VCuCl2F (C2/m, no. 12) by revTPSS → total spin moment per formula unit 0.00 μB
Mn2NiPtSb2 (R3m, no. 160) by r2SCAN → net magnetic moment 8.24 μB per formula unit
Gd3GaN (Pm-3m, no. 221) by r2SCAN → total spin moment per formula unit 21.84 μB
MgCr2VS6 (R-3, no. 148) by r2SCAN+rVV10 → net moment per formula unit 7.0 μB
LiMn3O4 (Cmmm, no. 65) by r2SCAN → magnetic moment 0.39 μB/formula unit
CsRbWO2F4 (Ama2) by r2SCAN → magnetic moment 0.00 μB per formula unit
KLiBaH4 (I4mm, no. 107) by rev-vdW-DF2 → net magnetic moment 0.00 μB per formula unit
Co2NbGa (Fm-3m) by r2SCAN+rVV10 → magnetic moment 2.0 μB per formula unit